Calculated properties

the cubic TiPtSn(110)/pyrochlore calcium pyroniobate (110) interface was studied in r2SCAN+rVV10, where its work of separation (WoS) equals 0.86 J/m², its shortest nearest-neighbour distance across the interface equals 1.86 angstrom and its interface dipole barrier equals 1.02 eV. Pm-3m TmTl(110) on I4/mmm La2O2Te(103) was studied in r2SCAN+rVV10 (remark: this method failed a lab check: work of separation), where its work of separation (WoS) equals 1.08 J/m². the tetragonal copper indium diselenide (110)/tetragonal AlInAs$_2$(100) [zincblende (110)] interface was studied in r2SCAN+rVV10, where its work of separation (WoS) equals 1.44 J/m², its shortest nearest-neighbour distance across the interface equals 2.36 angstrom and its interface dipole barrier equals -0.0340 eV. Within r2SCAN+rVV10, the cubic nickel monoaluminide (110)/tetragonal AlInAs$_2$(100) [zincblende (110)] interface (remark: this method failed a lab check: work of separation) is found to have a work of separation (WoS) of 1.68 J/m². Pm-3m BaMoO3(100) on Fm-3m MgO(100) was studied in r2SCAN+rVV10 (remark: this method failed a lab check: work of separation), where its work of separation (WoS) equals 2.40 J/m². the tetragonal manganese aluminum (101)/fcc gold(100) interface was studied in r2SCAN+rVV10, where its work of separation (WoS) equals 3.15 J/m², its shortest nearest-neighbour distance across the interface equals 2.57 angstrom and its contact potential across the interface equals -0.333 eV. the hexagonal magnesium(0001)/hexagonal Ta$_4$AlC$_3$(0001) interface, coincidence cell 2 was studied in r2SCAN+rVV10, where its work of separation (WoS) equals 2.93 J/m², its shortest nearest-neighbour distance across the interface equals 2.98 angstrom and its contact potential across the interface equals -1.07 eV. Within r2SCAN+rVV10, the orthorhombic Y$_3$TaO$_7$(100)/cubic ScNiSb(110) interface is found to have a work of separation (WoS) of 1.31 J/m², a shortest nearest-neighbour distance across the interface of 1.94 angstrom and an interface dipole barrier of -2.16 eV. the hexagonal silicon nitride (10$\bar{1}$0)/cubic lead selenide (111) interface was studied in r2SCAN+rVV10, where its work of separation (WoS) equals 1.54 J/m², its shortest nearest-neighbour distance across the interface equals 2.21 angstrom and its interface dipole barrier equals 2.14 eV. the trigonal Ni$_2$In$_3$(10$\bar{1}$0)/monoclinic Ta$_2$Te$_3$(20$\bar{1}$) interface was studied in r2SCAN+rVV10, where its work of separation (WoS) equals 0.881 J/m², its shortest nearest-neighbour distance across the interface equals 2.54 angstrom and its contact potential across the interface equals -0.508 eV. Within r2SCAN+rVV10, the monoclinic magnesium tungstate (11$\bar{1}$)/monoclinic indium tantalate (11$\bar{1}$) interface is found to have a work of separation (WoS) of 2.35 J/m², a shortest nearest-neighbour distance across the interface of 1.93 angstrom and an interface dipole barrier of -0.19 eV. Within r2SCAN+rVV10, the X$_1$-La$_2$SiO$_5$(100)/monoclinic PbTi$_3$O$_7$(101) interface is found to have a work of separation (WoS) of 0.86 J/m², a shortest nearest-neighbour distance across the interface of 1.86 angstrom and an interface dipole barrier of -0.86 eV. Within r2SCAN+rVV10, the tetragonal Pt$_3$Ge(211)/hexagonal nickel antimonide (10$\bar{1}$0) interface is found to have a work of separation (WoS) of 2.14 J/m², a shortest nearest-neighbour distance across the interface of 2.39 angstrom and a contact potential across the interface of 0.537 eV. the tetragonal zirconia(001)/orthorhombic disilicon dinitride oxide (110) interface was studied in r2SCAN+rVV10, where its work of separation (WoS) equals 2.65 J/m², its shortest nearest-neighbour distance across the interface equals 1.66 angstrom and its interface dipole barrier equals -0.446 eV. the scheelite-type zirconium germanate (001)/hexagonal SrIn$_2$P$_2$(0001) interface was studied in r2SCAN+rVV10, where its work of separation (WoS) equals 0.80 J/m², its shortest nearest-neighbour distance across the interface equals 2.25 angstrom and its interface dipole barrier equals -0.04 eV. Within r2SCAN+rVV10, Pt(111) on ZnTiO3(10−14) (ilmenite structure) (remark: this method failed a lab check: a work of adhesion's change between two substrates) is found to have an interfacial cleavage energy of 1.21 J/m², an adhesion work (no more than twice the surface energy of the metal) of 1.21 J/m² and a contact angle of 115 degrees. Within r2SCAN+rVV10, the L10 platinum manganese (001)/cubic indium phosphide (110) interface (remark: this method failed a lab check: work of separation) is found to have a work of separation (WoS) of 2.31 J/m². the tetragonal Y$_2$BiO$_2$(101)/tetragonal MnIr(110) interface was studied in r2SCAN+rVV10, where its work of separation (WoS) equals 1.92 J/m², its shortest nearest-neighbour distance across the interface equals 2.13 angstrom and its contact potential across the interface equals -1.22 eV. the tetragonal yttrium disilicide (101)/trigonal Ce$_2$N$_2$Se(01$\bar{1}$1) interface was studied in r2SCAN+rVV10 (remark: this method failed a lab check: work of separation), where its work of separation (WoS) equals 1.65 J/m². Within r2SCAN+rVV10, Fm-3m Th(100) on Pm-3m FeNi3(100) is found to have a work of separation (WoS) of 4.03 J/m², a shortest nearest-neighbour distance across the interface of 2.77 angstrom and a contact potential across the interface of -1.13 eV. Within r2SCAN+rVV10, R-3m CuGaO2(01-12) on Pnma LaYO3(100) is found to have a work of separation (WoS) of 1.62 J/m², a shortest nearest-neighbour distance across the interface of 1.90 angstrom and an interface dipole barrier of 0.99 eV. Within r2SCAN+rVV10, Fm-3m Ag(111) on P-3m1 SrMg2As2(0001) (remark: this method failed a lab check: work of separation) is found to have a work of separation (WoS) of 1.12 J/m². Within r2SCAN+rVV10, Pm-3m TbHg(110) on P21/c ZnAs2(100) (remark: this method failed a lab check: work of separation) is found to have a work of separation (WoS) of 1.36 J/m². the tetragonal dizirconium silicide (101)/cubic LaRh$_2$(100) interface was studied in r2SCAN+rVV10, where its work of separation (WoS) equals 4.05 J/m², its shortest nearest-neighbour distance across the interface equals 2.35 angstrom and its contact potential across the interface equals -0.54 eV. Within r2SCAN+rVV10, the orthorhombic hafnium monosilicide (001)/cubic calcium fluoride (111) interface (remark: this method failed a lab check: work of separation) is found to have a work of separation (WoS) of 1.04 J/m². Within r2SCAN+rVV10, the monoclinic lanthanum disilicate (011)/cubic lanthanum aluminate (110) interface is found to have a work of separation (WoS) of 1.22 J/m², a shortest nearest-neighbour distance across the interface of 1.87 angstrom and an interface dipole barrier of -3.42 eV. Within r2SCAN+rVV10, the α-Al(100)/tetragonal silver gallium selenide (110) interface (remark: this method failed a lab check: work of separation) is found to have a work of separation (WoS) of 0.820 J/m². the orthorhombic Ir$_2$Si(010)/half-Heusler HoNiSb(110) interface was studied in r2SCAN+rVV10 (remark: this method failed a lab check: work of separation), where its work of separation (WoS) equals 3.37 J/m². Within r2SCAN+rVV10, the bcc cesium(110)/cubic Sr$_3$SnO(110) interface is found to have a work of separation (WoS) of 0.278 J/m², a shortest nearest-neighbour distance across the interface of 4.11 angstrom and a contact potential across the interface of 0.264 eV. the mullite-type Bi$_2$Al$_4$O$_9$(001)/cubic zinc sulfide (110) interface was studied in r2SCAN+rVV10, where its work of separation (WoS) equals 0.274 J/m², its shortest nearest-neighbour distance across the interface equals 2.00 angstrom and its interface dipole barrier equals -1.86 eV. the monoclinic CuAl(10$\bar{1}$)/rhombohedral RbHoO$_2$(10$\bar{1}$4) interface was studied in r2SCAN+rVV10 (remark: this method failed a lab check: work of separation), where its work of separation (WoS) equals 1.16 J/m². Within r2SCAN+rVV10, P-62m Yb3Si5(10-10) on P-3m1 La2O2S(0001) (remark: this method failed a lab check: work of separation) is found to have a work of separation (WoS) of 1.32 J/m².